Computed values

- LaCoGa5 [P4/mmm]: DFT (r2SCAN) conventional cell volume (7 atoms) 129.4 Å³, volume per atom 18.48 Å³
- MoNiAl [P-6m2]: hybrid DFT (HSE06) (remark: doubtful) conventional cell volume 40.78 Å³, number of atoms in the cell 3
- tetragonal Nb<sub>3</sub>Ge<sub>5</sub> (niobium germanide) [P-42<sub>1</sub>m, No. 113]: DFT (r2SCAN) conventional cell volume 267.7 Å³, number of formula units Z 2
- trigonal CuGaO<sub>2</sub> (copper gallium oxide) [P3m1, No. 156]: r2SCAN+D4 conventional cell volume 47.03 Å³, number of atoms in the cell 4
- rhombohedral Mn<sub>5</sub>O<sub>8</sub> (manganese oxide) [R-3m, No. 166]: DFT (r2SCAN) conventional cell volume (hexagonal axes, 39 atoms) 435.6 Å³
- tetragonal Ti<sub>2</sub>Fe<sub>2</sub>Rh<sub>2</sub>GaAl [P-4m2, No. 115]: PET-OMat-S (machine-learned potential) conventional cell volume (8 atoms) 106.4 Å³
- tetragonal intermetallic TaIrRhAl [I-4m2, No. 119]: r2SCAN+SOC conventional cell volume (8 atoms) 118.7 Å³
- monoclinic intermetallic Fe<sub>5</sub>Pt<sub>3</sub> [C2/m, No. 12]: DFT-PBEsol conventional cell volume (16 atoms) 208.6 Å³
- orthorhombic Cd<sub>3</sub>(SH)S<sub>2</sub>Cl [Pmn2<sub>1</sub>, No. 31]: r2SCAN+rVV10 conventional cell volume (16 atoms) 377.1 Å³
- rhombohedral intermetallic Nb<sub>2</sub>Cr<sub>3</sub>Mo [R-3m, No. 166]: OFR2 conventional cell volume (hexagonal axes) 258.3 Å³, number of atoms in the cell 18
- monoclinic Be<sub>2</sub>Sn<sub>2</sub>As<sub>3</sub>P [C2, No. 5]: r2SCAN+rVV10 conventional cell volume (16 atoms) 342.4 Å³
- Sc2PbHfO6 [P4/mmm]: DFT-PBE conventional cell volume 128.8 Å³, number of formula units Z 1
- Ni4GeSi3 [R3]: PET-OMat-S (machine-learned potential) conventional cell volume (hexagonal axes) 284.9 Å³, number of formula units Z 3, volume per atom 11.87 Å³
- tetragonal ZrTiPt<sub>2</sub>Si<sub>2</sub> (zirconium titanium platinum silicide) [P-4m2, No. 115]: hybrid DFT (HSE06) conventional cell volume 106.5 Å³, number of formula units Z 1, volume per atom 17.75 Å³
- HgCr2Se4 [Fd-3m]: r2SCAN+rVV10 conventional cell volume 1251 Å³, number of formula units Z 8
- triclinic Na<sub>2</sub>Ca<sub>3</sub>Sb<sub>4</sub> (sodium calcium antimonide) [P-1, No. 2]: r2SCAN+rVV10 conventional cell volume 532.8 Å³, number of formula units Z 2
- Mo3Ag [Cmmm]: SCAN conventional cell volume (8 atoms) 127.0 Å³
- tetragonal intermetallic Rh<sub>2</sub>VSn [I4/mmm, No. 139]: r2SCAN0 conventional cell volume 120.6 Å³, number of atoms in the cell 8
- orthorhombic IrN<sub>6</sub>F [Pnma, No. 62]: r2SCAN+rVV10 conventional cell volume 521.0 Å³, number of atoms in the cell 32
- hexagonal intermetallic MgAuGa [P-62m, No. 189]: DFT-PBEsol conventional cell volume 154.5 Å³, number of formula units Z 3
- rocksalt HfC [Fm-3m, No. 225]: hybrid DFT (HSE06) conventional cell volume (8 atoms) 99.28 Å³
- K14(TeSe2)(PO4)4 [P1]: DFT (r2SCAN) conventional cell volume (37 atoms) 685.6 Å³
- WP [I41md]: DFT-PBE conventional cell volume 116.9 Å³, number of atoms in the cell 8
- C [Fd-3m]: DFT (LDA) conventional cell volume 44.28 Å³, number of atoms in the cell 8